KVTeO5 (P2_1/c, No. 14)
functional: DFT (r2SCAN)
magnitude of e²qQ/h at the V site: 4.16 MHz
highest NQR transition frequency for V: 0.796 MHz
principal EFG component Vzz at the Te site: -49.7 ×10²¹ V/m²
ηQ(Te): 0.38

HfZrNbAu (P4mm, No. 99)
functional: DFT (r2SCAN)
magnitude of e²qQ/h at the Zr site: 15.3 MHz
highest NQR transition frequency for Zr: 4.59 MHz
principal EFG component Vzz at the Nb site: 10.5 ×10²¹ V/m²
ηQ(Nb): 0.00
magnitude of e²qQ/h at the Nb site: 80.9 MHz
highest NQR transition frequency for Nb: 13.5 MHz

CaLaNiPd (Amm2, No. 38)
functional: DFT (r2SCAN)
magnitude of e²qQ/h at the La site: 10.2 MHz
highest NQR transition frequency for La: 2.15 MHz
principal EFG component Vzz at the Ni site: 4.34 ×10²¹ V/m²
ηQ(Ni): 0.97
magnitude of e²qQ/h at the Ni site: 17.0 MHz
highest NQR transition frequency for Ni: 9.74 MHz

SrPdAsO6 (P312)
functional: DFT (r2SCAN)
magnitude of e²qQ/h at the As site: 14.1 MHz
highest NQR transition frequency for As: 7.07 MHz
principal EFG component Vzz at the O site: -9.81 ×10²¹ V/m²
ηQ(O): 0.92
magnitude of e²qQ/h at the O site: 6.07 MHz
highest NQR transition frequency for O: 1.63 MHz